Calculated properties

r2SCAN predicts that La2Te4O11 (C2/c) has a vibrational free energy (50 K) of 58 meV/atom, a vibrational free energy (100 K) of 55 meV/atom, a vibrational free energy (200 K) of 42 meV/atom, a vibrational free energy (298 K) of 20 meV/atom, a vibrational free energy (600 K) of -84 meV/atom and a vibrational free energy (1000 K) of -277 meV/atom.

r2SCAN+U predicts that Eu5In2Sb6 (Pbam, #55) has a Curie Weiss temperature of -14 K.

r2SCAN gives TaVNi (Imma, #74) an absorption of a small sphere in water (400 to 700 nm) of 11 μm²/μm³ and an absorption of a small sphere in water (700 to 1350 nm) of 3.8 μm²/μm³.

r2SCAN+U predicts that CoNb2O6 (Pbcn, #60) has a bulk modulus of 161 GPa.

r2SCAN+rVV10 predicts that Rb2O(111) [Fm-3m] with a HfTe5(010) [Cmcm] overlayer (remark: this method failed a lab check: work of separation) has a work of separation of 0.373 J/m².

r2SCAN gives ScOsB2 (Pnma) an interband ε2 (0.5 eV) of 46, an interband ε2 (0.75 eV) of 30, an interband ε2 (1 eV) of 19, an interband ε2 (1.25 eV) of 17, an interband ε2 (1.5 eV) of 25 and an interband ε2 (2 eV) of 24.

r2SCAN gives MgSc2S4 (Cm, #8) a bulk modulus of 82 GPa.

r2SCAN shifted to the HSE06 gap predicts that RbKGa3 (I4/mmm, #139) has a refractive index at long wavelengths of 3.96, an electronic permittivity of 15.7, a refractive index at 589 nm of 4.33, a birefringence at long wavelengths of 0.322, a birefringence at 589 nm of 0.849 and an onset of direct absorption at 1 per μm of 0.86 eV.

r2SCAN with HSE06's shift predicts that Si0.42S0.58 glass (remark: a learned potential made the glass) has a refractive index at 1550 nm of 2.020.

HSE06 with spin–orbit coupling predicts that Ba2Ag2SbP (P-6m2, #187) has a undoped Seebeck coefficient (300 K) of 219 μV/K, a undoped Seebeck coefficient (600 K) of 89 μV/K and a undoped Seebeck coefficient (900 K) of 57 μV/K.

OFR2 predicts that LaIrSiP (P4/nmm, #129) (remark: doubtful: the cell isn't fully relaxed) has a density of states within about 0.2 eV of the Fermi level of 0.350 states/eV per atom.

LAK predicts that Ag4TeSeS6 (P1, #1) has a calculated smallest direct gap of 1.732 eV.